Simulation summary

samarium aluminate perovskite | DFT (PBE) (remark: 4f moments left out) | net moment per formula unit 0.00 μB
Ru3CoPtNi in P4mm, tetragonal | WC (remark: another spin order may be lower) | net moment per formula unit 1.12 μB
TlCuCrS3 in P2_1/m, monoclinic | DFT (r2SCAN) | net moment per formula unit 2.31 μB
SmSbTe in P4/nmm, tetragonal | DFT (PBEsol) (remark: 4f moments left out) | net moment per formula unit 0.00 μB
Sr3Mn2O8 in R-3m, rhombohedral | LAK (remark: other calculations of this phase find no net moment) | net moment per formula unit 4.00 μB
CuNi2O4 in Fd-3m, cubic | WC | net moment per formula unit 0.77 μB
Li4BaCd in P-3m1 | DFT (r2SCAN) | net moment per formula unit 0.00 μB
Cu4NiF7 in F-43m | PBE+U (remark: another spin order may be lower) | net moment per formula unit 3.0 μB